First-principles data

Formula	Symmetry	Theory	Remark	N2 dissociated-state energy with the fragments next to each other (r2SCAN meta-GGA) [eV]
YPaC2(10-14) surface	R-3m, rhombohedral	DFT (r2SCAN)	on (10−14), next to C, Pa and Y	-2.15